Computed values

crystal, symmetry, system, theory, remark, result
weberite-type NbLa3O7, "Pnma, no. 62", "(010) surface plane, La-terminated, with 2 O beneath, from the bulk band edges", r2SCAN, -, surface ionization potential 3.27 eV
Ga2TeSe4, "I4/m, no. 87", H interstitial, HSE06, further charges may be stable, transition level (+/-) above Ev 1.44 eV; transition level (+/-) below Ec 0.76 eV
Bi2Ag4O5, "Pnna, no. 52", -, r2SCAN, -, convex hull distance ΔE_hull 6 meV/atom; atomization energy per atom 3.42 eV per atom; density 8.48 g/cm^3; E_form (SOC) -0.598 eV per atom
PbBa3I2, "C2/c, no. 15", -, r²SCAN+rVV10, -, ωp 0.30 eV; r.m.s. Fermi speed 2.06 ×10⁵ m/s; min. plasma freq. 0.25 eV; maximum plasma frequency 0.34 eV; product of bulk resistivity and mean free path (ρ0λ) along the optimal axis 984 ×10⁻¹⁶ Ω m²
GaAuMg2Se4, "I-42m, no. 121", at 4 gigapascals, AM05, -, cell volume per atom 24.2 A^3/atom
C6H5NO7PbS, "P-1, no. 2", -, r²SCAN+rVV10, -, sulfur 3p occupation number per atom 1.4; DOS-weighted average of E − E_VBM over occupied S 3p states -7.24 eV
strontium hypophosphite, "C2/c, no. 15", -, HSE06, -, high-frequency dielectric constant 2.59; index of refraction (n) 1.61; birefringence δ 0.017; sub-bandgap reflectance 0.054; electronic polarizability 10.9 Å³ per formula unit
Zn3MoHf4, "P4/mmm, no. 123", -, r2SCAN, -, cell volume per atom 18.0 A^3/atom